Calculated properties

Li2Ti6O13 (space group C2/m) was studied in r2SCAN, where its lattice contribution to the thermal conductivity along a at 300 K (Boltzmann transport, r2SCAN functional) equals 3.33 W/m·K, its lattice thermal conductivity along the b axis at 300 K (BTE, r2SCAN) equals 6.32 W/m·K, its lattice thermal conductivity κ_L in the c direction at 300 K from the phonon BTE with the r2SCAN functional equals 5.61 W/m·K, its phonon mean free path at 50% cumulative lattice thermal conductivity at 300 K (BTE, r2SCAN) equals 26.0 nm, its isotopically pure average lattice thermal conductivity at 300 K (r2SCAN, BTE) equals 5.14 W/m·K and its fractional four-phonon contribution to the inverse lifetime of heat-carrying phonons at 300 K from Boltzmann transport theory at the r2SCAN level equals 14.0 %.

(H3O)LiSO4 (space group Pna21) was studied in r²SCAN + spin-orbit coupling, where its energy separation of the spin-split valence bands equals 0.00 meV and its CB spin splitting equals 0.00 meV.

V2W2CN3 (space group No. 42) was studied in vdW-DF, where its DOS within ~0.4 eV of E_F equals 0.309 states/eV per atom.

Within PBEsol, ordered Mg0.4Cd0.4Hg0.2Se (space group No. 44) is found to have a mean atomic volume of 27.4 Å3/atom.

Cs3PmHo2S6 (space group No. 12) was studied in r²SCAN+rVV10, where its average Cs Bader charge equals 0.79 e, its average Pm Bader charge equals 1.96 e, its average Ho Bader charge equals 1.98 e and its average S Bader charge equals -1.38 e.

ordered W0.75Mo0.25 (space group No. 166) was studied in r2SCAN, where its total DOS at the Fermi energy calculated with SOC equals 0.40 per eV per atom.

Within r2SCAN, Bi2CuSnS5(010) (space group No. 36) (S termination above Bi) is found to have an electron work function of 4.30 eV.

Within r2SCAN, YRh3 (space group No. 194) is found to have a shear modulus of 69 GPa and a Young's modulus (Y) of 183 GPa.

Ca3SiSe5 (space group P42/mcm) was studied in r2SCAN, where its computed band gap equals 1.89 eV.

ordered PtSe0.5S0.5 (space group No. 115) was studied in r2SCAN, where its optical dielectric constant calculated with r2SCAN equals 13.52.

Within HSE06, CaCu2Se2 (space group No. 164) is found to have a lowest zone-center optical phonon frequency (negative if imaginary) of 58.28 cm^-1.

Within HSE06, a tetragonal ZnSnP2 (100)/tetragonal MgSiAs2 (001) heterostructure, fit 3 (remark: not checked against measurements) is found to have a valence band offset E_v(ZnSnP2) − E_v(MgSiAs2) of 0.05 eV and a conduction band offset E_c(ZnSnP2) − E_c(MgSiAs2) of 0.02 eV.

Within r2SCAN, NiIn3Sn (space group No. 12) is found to have an interband imaginary permittivity ε″ at 3 eV of 14 and an interband imaginary permittivity ε″ at 5 eV of 3.8.

Within WC, In2S3 (space group R-3c) is found to have a lowest zone-center optical phonon frequency (negative if imaginary) of 58.16 cm^-1.

Within r²SCAN+U, TlMnF4 (space group C2/c) (at 300 K) is found to have a lattice thermal conductivity along the a axis of 0.70 W/m·K, a κ_lat (b axis) of 0.94 W/m·K and a lattice thermal conductivity along [001] of 1.0 W/m·K.

Sn3VS3Se5 (space group No. 156) was studied in GAM, where its net spin moment equals 0.15 μ_B/atom.

The F_O–F_i pair in m-zirconia was studied in PBE0 (remark: F_O–F_i can rearrange into a lower defect; F_i can rearrange into a lower defect), where its binding energy (positive means attraction) for (F_O-F_i)[0] from F_O[+1] + F_i[-1] equals 0.67 eV and its binding energy (positive means attraction) for (F_O-F_i)[-1] from F_O[0] + F_i[-1] equals 0.62 eV.

Within r²SCAN+rVV10, CaRuCl6 (space group C2/m) is found to have a formation energy from the elements of -1.47 eV per atom.

CeNCl (space group No. 129) was studied in r2SCAN, where its mean Bader atomic volume of cerium equals 17.2 Å3, its mean Bader atomic volume of nitrogen equals 12.2 Å3 and its mean Bader atomic volume of chlorine equals 25.1 Å3.

Within r²SCAN-L, ordered TaGe0.75Sn0.25 (space group No. 6) is found to have a formation energy from the elements of 0.22 eV per atom.

Within r2SCAN, Zr3CoGa3 (space group C2/m) is found to have an elastic tensor component C11 of 242 GPa, an elastic tensor component C12 of 85.3 GPa, an elastic tensor component C13 of 51.0 GPa, an elastic tensor component C22 of 170 GPa, an elastic tensor component C23 of 94.6 GPa and an elastic tensor component C33 of 230 GPa.

CuAu2Zn6 (space group Immm) was studied in r2SCAN, where its formation energy from the elements equals -0.11 eV per atom.

ordered LiTa0.5Nb0.5O3 (space group No. 99) was studied in r2SCAN, where its Raman shift Δν̃ of the most intense peak equals 187 cm^-1, its area percentage of the strongest Raman peak equals 20, its Raman efficiency of the strongest peak equals 340 ×10⁻⁹ per cm per sr, its Raman scattering efficiency dS/dΩ summed over all modes equals 1700 ×10⁻⁹ per cm per sr and its mean ε_∞ equals 4.18.

Within r2SCAN, As_Ti in a-SrTiO3 (averaged over sites, E_F = E_VBM, chemical potentials from black As and ω-Ti) (remark: the same calculation in HSE06 failed its lab check; a learned potential made the glass) is found to have a formation energy in charge state +1 of 4.09 eV, a formation energy in charge state 0 of 7.00 eV and a formation energy in charge state -1 of 8.47 eV.

Within r2SCAN, SrGeRuO5 (space group No. 15) (300 K) is found to have a 100 × F_cubic/F_harmonic at classical thermal displacements of 16, a percent 4-phonon contribution to τ⁻¹ of heat-carrying phonons of 8 and a coherences' conductivity κ_C as a percentage of total lattice thermal conductivity of 7.

Within r2SCAN, Ti2Fe2Rh2InGa (space group P-4m2) is found to have a 5s orbital population per In atom (occupied states) of 1.2, a barycentre of the filled part of the In 5s band referenced to the Fermi energy of -6.81 eV, a 5p orbital population per In atom (occupied states) of 2.7, a barycentre of the filled part of the In 5p band referenced to the Fermi energy of -3.22 eV, a 4s orbital population per Ga atom (occupied states) of 1.2 and a barycentre of the filled part of the Ga 4s band referenced to the Fermi energy of -7.48 eV.

Within r2SCAN, Ag4SiO4 (silver orthosilicate) (space group No. 86) is found to have a volumetric mass density of 6.65 g cm⁻³, an energy relative to competing phases of -9 meV/atom and an atomization energy per atom of 4.17 eV per atom.

Within r2SCAN, TiPd2Cu (space group No. 59) is found to have a ⟨ε_2^inter⟩ (800–2500 nm) of 26.

Within r2SCAN, Sr2NiZn3 (space group Pmm2) is found to have an elastic tensor component C44 of 14.9 GPa, an elastic tensor component C55 of 18.6 GPa and an elastic tensor component C66 of 18.4 GPa.

Mo2NCl8 (space group No. 13) was studied in r²SCAN+U+rVV10, where its Pugh's ratio B/G equals 1.47, its speed of longitudinal sound waves equals 2.72 km/s, its v_t equals 1.63 km/s, its average sound velocity equals 1.80 km/s, its T_Debye equals 184 K and its minimum lattice thermal conductivity κ_min equals 0.39 W/m·K.

Within r2SCAN, TiPdBi (space group No. 139) is found to have a ρλ along the worst axis of 27.8 ×10⁻¹⁶ Ω m² and a transport spin polarisation of -22 %.

Within HSE06, Ag2CdSiSe2Te2(110) (space group No. 42) (d_slab = 12.1 Å) (remark: doubtful: the cells may differ in a second way, such as a distortion that only some of them made, so their differences needn't come from the stated change) is found to have an E_vac − E_CBM of 4.36 eV.